First-principles data

Zr4Pt3HfN2 [Fmmm] by HSE03 → cell volume V (Z = 4) 669.3 Å³
NiYBO4 [Pnma] by r2SCAN+U → cell volume V 296.0 Å³, number of formula units Z 4
PtCuMo6 [Pm-3] by EAM (force field) → cell volume V 125.8 Å³, number of formula units Z 1
Hf4ZrRh [P4/mmm] by DFT-HSE06 → cell volume V 125.7 Å³, number of atoms in the cell 6
MnSb4 [Fmmm] by MACE-MPA-0 (machine-learned potential) (remark: doubtful) → cell volume V (Z = 4) 551.4 Å³, volume per atom 27.57 Å³
příbramite (CuSbSe2) [Pnma] by DFT-PBE → cell volume V 393.1 Å³, number of formula units Z 4
Ni2RuW [I4/mmm] by MACE-MPA-0 (machine-learned potential) → cell volume V (8 atoms) 101.8 Å³, volume per atom 12.73 Å³
Sr2GeP4 [I-42d] by DFT-r2SCAN → cell volume V 695.0 Å³, number of formula units Z 4
CsGe3As3 [Pnma] by r2SCAN+rVV10 → cell volume V 762.2 Å³, number of formula units Z 4, volume per atom 27.22 Å³
Zr3HfO8 [P-4m2] by MACE-MPA-0 (machine-learned potential) → cell volume V 139.8 Å³, number of formula units Z 1
NaCl-type BaS by DFT-r2SCAN → cell volume V (8 atoms) 264.8 Å³, volume per atom 33.10 Å³
GaY3N [Pm-3m] by MACE-MPA-0 (machine-learned potential) → cell volume V 107.3 Å³, number of atoms in the cell 5